DFT results

| Formula | Symmetry | Theory | Energy above hull [meV/atom] | Cohesive energy [eV/atom] | States at Fermi level [per eV per atom] | Unenhanced Sommerfeld coefficient [mJ/(mol K²)] | Density [g/cm³] | Formation energy with spin-orbit coupling [eV/atom] |
|---|---|---|---|---|---|---|---|---|
| Po₂Se₃ | C2/m, No. 12 | r2SCAN+rVV10 | 19 | 2.65 | 0.30 | 3.50 | 7.58 | -0.013 |
| Sn₃SeS₂ | Immm, No. 71 | r2SCAN+rVV10 | 80 | 3.64 | 0.015 | 0.24 | 5.52 | -0.416 |